First-principles data

Task: estimate the r²SCAN result for platinum monogermanide (P6_3/mmc) (remark: doubtful: two programs disagree under PBEsol).
Answer: extinction coefficient k at 589 nm 3.482 and 193 nm refractive index 1.619